Computed values

r2SCAN meta-GGA gives triclinic Zn-In-Sn compound ZnInSn (P-1) an absorptive part of the interband relative permittivity at 3 eV of 7.8 and an absorptive part of the interband relative permittivity at 5 eV of 1.6.
r2SCAN meta-GGA predicts that rhombohedral Sc-Ru-Ir compound Sc₄RuIr₂ (R-3m) has an absorptive part of the interband relative permittivity at 3 eV of 15 and an absorptive part of the interband relative permittivity at 5 eV of 13.
r2SCAN meta-GGA predicts that rhombohedral BrMo₃S₃ (R-3) has an absorptive part of the interband relative permittivity at 3 eV of 14 and an absorptive part of the interband relative permittivity at 5 eV of 8.5.
r2SCAN meta-GGA gives hexagonal lanthanum platinum phosphide LaPtP (P6₃/mmc) an absorptive part of the interband relative permittivity at 3 eV of 12 and an absorptive part of the interband relative permittivity at 5 eV of 8.5.